Simulation summary

MgTaCo6 in No. 123 by HSE06 hybrid DFT (remark: doubtful: the run may have ended in a false, metastable or unconverged electronic or spin state; without LO-TO splitting) => highest-frequency Γ mode without LO–TO splitting 345 cm⁻¹